DFT results

the barium lanthanum sulfide BaLa₅S₈ (I4̄) was studied in r²SCAN, where its plasma frequency equals 1.43 eV, its root-mean-square Fermi velocity equals 1.66 ×10⁵ m/s, its interconnect figure of merit ρλ equals 41.7 ×10⁻¹⁶ Ω m², its minimum plasma energy ħω_p equals 1.36 eV, its largest intraband plasma frequency equals 1.55 eV and its ρ0λ along the best axis equals 37.3 ×10⁻¹⁶ Ω m².
Electrons in Sc4Ti3O12 (P1) was studied in r²SCAN with spin–orbit coupling, where its peak thermoelectric power factor per relaxation time at room temperature equals 6.6 ×10¹⁰ W/(m K² s), its peak thermoelectric power factor per relaxation time at 600 K equals 9.1 ×10¹⁰ W/(m K² s) and its peak thermoelectric power factor per relaxation time at 900 K equals 9.4 ×10¹⁰ W/(m K² s).